Computed values

PNO (space group P-4) by DFT-PBEsol → E − E(I212121) 100.2 meV/atom